First-principles data

| compound | symmetry | method | result |
|---|---|---|---|
| As1 P2 Se1 Y4 | P2/m, #10 | r²SCAN+SOC | cell volume V 188.5 Å³; number of formula units Z 1 |
| Ag2 Se3 Ti1 | Imm2, #44 | optB88-vdW | volume of the unit cell 315.3 Å³; number of atoms in the cell 12 |
| Hg1 Ir1 Li2 | I4/mmm, #139 | AM05 | conventional cell volume (Z = 2) 116.2 Å³; volume per atom 14.53 Å³ |
| ordered InGa0.5Al0.5O3 | R-3, #148 | r2SCAN | unit-cell volume (hexagonal axes) 314.7 Å³; number of atoms in the cell 30; volume per atom 10.49 Å³ |
| Au4 Ca3 Mg2 | C2/m, #12 | r2SCAN | volume of the unit cell (18 atoms) 425.9 Å³; volume per atom 23.66 Å³ |
| Cd5S4Se | I-4 | PET-OMAD-S (machine-learned potential) | volume of the conventional unit cell 507.5 Å³; number of formula units Z 2 |
| MoAlB MAB phase | Cmcm, #63 | rev-vdW-DF2 | unit-cell volume (12 atoms) 139.9 Å³ |
| Li3 N1 | Pm-3m, #221 | BEEF-vdW | cell volume V (4 atoms) 57.93 Å³; volume per atom 14.48 Å³ |
| Fe2Ge | P63/mmc | MACE-MPA-0 (machine-learned potential) | volume of the unit cell (Z = 2) 73.60 Å³; volume per atom 12.27 Å³ |
| In1 Sr1 Te3 Tl3 | Fmm2, #42 | r²SCAN+rVV10 | unit cell volume 2106 Å³; number of atoms in the cell 64; volume per atom 32.90 Å³ |
| Ag2 Cu1 Pd3 | P-3m1, #164 | HISS | cell volume V (6 atoms) 93.11 Å³; volume per atom 15.52 Å³ |
| As4 Be1 Cd1 Si2 | I-4, #82 | r2SCAN | unit cell volume 342.0 Å³; number of formula units Z 2 |